First-principles data

CSi2 in I-4m2 was studied in PET-OMAD-S (machine-learned potential), where its average volume per atom equals 12.9 A^3/atom.
FePt2 in #71 was studied in r²SCAN, where its imaginary part of the interband dielectric function at 0.5 eV equals 37, its imaginary part of the interband dielectric function at 0.75 eV equals 30, its imaginary part of the interband dielectric function at 1 eV equals 33, its imaginary part of the interband dielectric function at 1.25 eV equals 36, its imaginary part of the interband dielectric function at 1.5 eV equals 38 and its imaginary part of the interband dielectric function at 2 eV equals 31.
Within r²SCAN, Bi2V3S6 in P63/mcm is found to have a calculated band gap with SOC of 0.00 eV.
Within SevenNet-0 (machine-learned potential), ZnHfO3 in #38 is found to have a ΔH_f of -2.42 eV per atom.